Simulation summary

Formula	Symmetry	Theory	Result
Rb2LiTlCl6	Fm-3m	r²SCAN+D4	unit cell volume 1074 Å³; number of formula units Z 4
Re2AlGaSi2	Pmma	DFT-r2SCAN	unit cell volume (12 atoms) 162.6 Å³
Pb2Sn2Te3S	P4/mmm	MS1	unit cell volume 250.4 Å³; number of formula units Z 1; volume per atom 31.30 Å³
TlGa3S4	I422	MACE-MPA-0 (machine-learned potential)	unit cell volume 373.6 Å³; number of atoms in the cell 16
LiInPaSe3	P2_1/m	r²SCAN+rVV10	volume of the conventional unit cell 335.5 Å³; number of formula units Z 2; volume per atom 27.96 Å³
LuPt5	P6/mmm	PET-OMat-S (machine-learned potential)	unit cell volume (Z = 1) 109.0 Å³; volume per atom 18.16 Å³
TlCrOsO6	P312	DFT-PBEsol	cell volume V (Z = 1) 125.8 Å³; volume per atom 13.98 Å³
Sr4HfTiO8	Cmmm	DFT-r2SCAN	unit cell volume 402.8 Å³; number of formula units Z 2
AcZn2GeSi	I4mm	r²SCAN+rVV10	unit cell volume (10 atoms) 201.6 Å³
SrCrF4	I4/mcm	r²SCAN+U	volume of the unit cell (Z = 4) 351.8 Å³
InBi	F-43m	DFT-PBEsol	unit cell volume (8 atoms) 303.9 Å³
Ti3Mn3N	Fd-3m	DFT-PBEsol	cell volume V 1318 Å³; number of formula units Z 16
SnGe6Pb	Pm	GFN1-xTB (tight binding)	volume of the unit cell (Z = 1) 217.4 Å³; volume per atom 27.18 Å³
Cd4SnTe5	R-3m	DFT-PBEsol	unit cell volume (hexagonal axes) 831.0 Å³; number of formula units Z 3
Sc2MnCo3	R-3m	DFT-PBE	cell volume (hexagonal axes, 18 atoms) 248.0 Å³
Tl3CuTe2Se6	C2/m	r²SCAN+rVV10	volume of the unit cell (Z = 2) 627.6 Å³
InSnP	F-43m	PBEsol+D3(BJ)	unit cell volume 305.6 Å³; number of formula units Z 4; volume per atom 25.46 Å³
Zn2InTeO6	C2/c	DFT-r2SCAN	cell volume V 507.2 Å³; number of formula units Z 4
WCo6Al	Fm-3m	DFT-r2SCAN	cell volume V (Z = 4) 364.8 Å³; volume per atom 11.40 Å³
W5Cr4	I4/mmm	DFT-PBEsol	cell volume V (Z = 2) 248.2 Å³
Ba7Bi3N2	I4/mmm	DFT-PBEsol	volume of the conventional unit cell 834.2 Å³; number of atoms in the cell 24
ZnNi3S4	R3m	r²SCAN+rVV10	volume of the conventional unit cell (hexagonal axes, 72 atoms) 1066 Å³; volume per atom 14.81 Å³
Ag3Al5S9	P1	r²SCAN+rVV10	cell volume V 719.8 Å³; number of formula units Z 2
CsBa2AsBr2	P-6m2	DFT-PBEsol	unit-cell volume 238.9 Å³; number of formula units Z 1; volume per atom 39.82 Å³
Pb4CdS3Se2	I4mm	r²SCAN+SOC	unit cell volume 532.0 Å³; number of atoms in the cell 20
ZrTaP	Pnma	DFT-r2SCAN	unit-cell volume (Z = 4) 203.4 Å³
LiWSbO6	Pna2_1	DFT-r2SCAN	cell volume V (36 atoms) 446.4 Å³; volume per atom 12.40 Å³
Ti3Pt12Cu	P4/mmm	DFT-r2SCAN	unit-cell volume (Z = 1) 238.3 Å³; volume per atom 14.89 Å³
InAl2Sb3	P3m1	DFT-PBEsol	cell volume V 186.1 Å³; number of atoms in the cell 6
ordered CdS0.5Se0.5	P-4m2	DFT-PBE	volume of the unit cell 110.7 Å³; number of atoms in the cell 4; volume per atom 27.67 Å³
gallium arsenate (GaAsO4)	P-43n	DFT-HSE06	unit cell volume 749.9 Å³; number of formula units Z 6
CdZnSb2	P2_1/c	DFT-r2SCAN	conventional cell volume 429.6 Å³; number of formula units Z 4